Computed values

crystal, space group, case, functional, adsorption energy of H on an anion [eV]
LaTa7O19 (lanthanum heptatantalate), #188, (0001) surface plane, DFT (r2SCAN), -0.42